crystal, symmetry, theory, mean bond length at the Nb site for 8-fold coordination [Å]
TaNbRu3, Cmcm, r2SCAN, 2.685